crystal; space group; method; result
Rh1 Si2 Sr1; R-3m; r²SCAN; (ρλ)_max (worst transport axis) 26.8 ×10⁻¹⁶ Ω m²
Ag1 Mg4 Y3; P4/mmm; r²SCAN; "(ρλ)_max (worst transport axis) 21.4 ×10⁻¹⁶ Ω m²; charge-current spin polarization Pj -29 %"
Pt1 Se5 Ta1; Cmcm; r2SCAN+rVV10; (ρλ)_max (worst transport axis) 552 ×10⁻¹⁶ Ω m²
As1 P1 Sb2; Pm; r2SCAN+rVV10; (ρλ)_max (worst transport axis) 88.2 ×10⁻¹⁶ Ω m²
Ag3 Al1 La2; Fmmm; r²SCAN; (ρλ)_max (worst transport axis) 18.2 ×10⁻¹⁶ Ω m²
Al2 Ga8 Mg1; P-1; r²SCAN; (ρλ)_max (worst transport axis) 9.66 ×10⁻¹⁶ Ω m²
Ti1 V4 W3; P4/mmm; r²SCAN; "(ρλ)_max (worst transport axis) 6.64 ×10⁻¹⁶ Ω m²; charge-current spin polarization Pj 5 %"
As1 La1 Ni1 Pd1 Sb1; P4/nmm; r²SCAN; (ρλ)_max (worst transport axis) 27.3 ×10⁻¹⁶ Ω m²
Ga1 In1 Mg5; C2/c; r²SCAN; (ρλ)_max (worst transport axis) 17.3 ×10⁻¹⁶ Ω m²
Hf2 Ir1 N1 Zr1; Cmcm; r²SCAN; (ρλ)_max (worst transport axis) 33.3 ×10⁻¹⁶ Ω m²
Ba7 Na3 Pt2; Cmmm; r²SCAN; (ρλ)_max (worst transport axis) 51.3 ×10⁻¹⁶ Ω m²
LaMg2InSn; I4mm; r²SCAN; (ρλ)_max (worst transport axis) 25.8 ×10⁻¹⁶ Ω m²
C1 Sc1; Pnma; r²SCAN; (ρλ)_max (worst transport axis) 58.4 ×10⁻¹⁶ Ω m²
Pd2 Sn3 Y3; P-62m; r²SCAN; (ρλ)_max (worst transport axis) 25.1 ×10⁻¹⁶ Ω m²
LaPd8Ga4; I4/mmm; r²SCAN; (ρλ)_max (worst transport axis) 14.8 ×10⁻¹⁶ Ω m²
Bi2 Sr1 Zr1; R-3m; r2SCAN+rVV10; (ρλ)_max (worst transport axis) 77.5 ×10⁻¹⁶ Ω m²
Ag8Zn4In; C2/m; r²SCAN; (ρλ)_max (worst transport axis) 12.1 ×10⁻¹⁶ Ω m²
Al3 Ni2 Pd1; P4/mmm; r²SCAN; (ρλ)_max (worst transport axis) 9.90 ×10⁻¹⁶ Ω m²
As4 Cu1 Ni3 Sr2; P-4m2; r²SCAN; (ρλ)_max (worst transport axis) 27.9 ×10⁻¹⁶ Ω m²
Au1 In2 Pt1 Sr1; P4/nmm; r²SCAN; (ρλ)_max (worst transport axis) 25.7 ×10⁻¹⁶ Ω m²
Cu2 Si4 Y3; C2/m; r²SCAN; (ρλ)_max (worst transport axis) 27.8 ×10⁻¹⁶ Ω m²
C1 Eu2 Ge1 Ir2; Immm; r²SCAN; "(ρλ)_max (worst transport axis) 103 ×10⁻¹⁶ Ω m²; charge-current spin polarization Pj -47 %"
Al1 Ni2 Sc1 Y1; Imm2; r²SCAN; (ρλ)_max (worst transport axis) 30.8 ×10⁻¹⁶ Ω m²
Ge1 S3 Ta1; Pnma; r2SCAN+rVV10; (ρλ)_max (worst transport axis) 456 ×10⁻¹⁶ Ω m²